Calculated properties

gamma-MnS (P63mc), at 3 GPa / PBEsol+DMFT (remark: not the ground state) / max. long-lived d moment (PM state) 4.357 μ_B / largest unscreened (instantaneous) d-shell local moment 4.416 μ_B
Ti6Al2PN (C2/m, no. 12) / PBEsol+DMFT / max. long-lived d moment (PM state) 0.146 μ_B / largest unscreened (instantaneous) d-shell local moment 1.645 μ_B / quasi-particle mass in units of the bare band mass 1.219
TiPtAl2 (P4/mmm, no. 123) / PBEsol+DMFT / max. long-lived d moment (PM state) 0.181 μ_B / largest unscreened (instantaneous) d-shell local moment 1.629 μ_B / quasi-particle mass in units of the bare band mass 1.137
Nb48Te15Br (Pm-3) / PBEsol+DMFT / max. long-lived d moment (PM state) 0.072 μ_B / largest unscreened (instantaneous) d-shell local moment 1.740 μ_B
CoRhAs2 (Pmc21, no. 26) / PBEsol+DMFT / max. long-lived d moment (PM state) 0.153 μ_B / largest unscreened (instantaneous) d-shell local moment 1.376 μ_B / quasi-particle mass in units of the bare band mass 1.248
Y3PdZn2 (P4/mmm, no. 123) / PBEsol+DMFT / max. long-lived d moment (PM state) 0.013 μ_B / largest unscreened (instantaneous) d-shell local moment 0.742 μ_B / quasi-particle mass in units of the bare band mass 1.001
MoIr2Co (Ama2) / PBEsol+DMFT / max. long-lived d moment (PM state) 0.341 μ_B / largest unscreened (instantaneous) d-shell local moment 1.762 μ_B / quasi-particle mass in units of the bare band mass 1.343
TiTa3B4 (Pmm2, no. 25), -2.4% axial strain in the [001] direction / PBEsol+DMFT / max. long-lived d moment (PM state) 0.058 μ_B / largest unscreened (instantaneous) d-shell local moment 1.559 μ_B / quasi-particle mass in units of the bare band mass 1.028
TiF (R-3m, no. 166), at a pressure of 6 GPa / PBEsol+DMFT / max. long-lived d moment (PM state) 0.067 μ_B / largest unscreened (instantaneous) d-shell local moment 1.549 μ_B / quasi-particle mass in units of the bare band mass 1.236
K2MoOCl5 (I4mm, no. 107), -3% axial strain in the [100] direction / PBEsol+DMFT / max. long-lived d moment (PM state) 0.927 μ_B / largest unscreened (instantaneous) d-shell local moment 1.736 μ_B
TiZrCN (R3m, no. 160) / PBEsol+DMFT / max. long-lived d moment (PM state) 0.039 μ_B / largest unscreened (instantaneous) d-shell local moment 1.471 μ_B / quasi-particle mass in units of the bare band mass 1.079
MnFe7 (I4/mmm, no. 139), +3.6% shear, axes [100] and [001] / PBEsol+DMFT / max. long-lived d moment (PM state) 1.860 μ_B / largest unscreened (instantaneous) d-shell local moment 2.642 μ_B
Y2NiPdAs2 (Pmc21, no. 26), +0.8% axial strain in the [010] direction / PBEsol+DMFT / max. long-lived d moment (PM state) 0.032 μ_B / largest unscreened (instantaneous) d-shell local moment 0.963 μ_B / quasi-particle mass in units of the bare band mass 1.055
RuAgCuO4 (Imma, no. 74) / PBEsol+DMFT / max. long-lived d moment (PM state) 2.304 μ_B / largest unscreened (instantaneous) d-shell local moment 2.629 μ_B
Cs2AgCuO4 (Amm2), (010) surface, 5.2 Å film / PBEsol+DMFT / max. long-lived d moment (PM state) 0.000 μ_B / largest unscreened (instantaneous) d-shell local moment 0.827 μ_B
ordered Mn2FeAl0.5Ga0.5 (Pmmm, no. 47), (1,1) superlattice / PBEsol+DMFT / max. long-lived d moment (PM state) 2.016 μ_B / largest unscreened (instantaneous) d-shell local moment 2.704 μ_B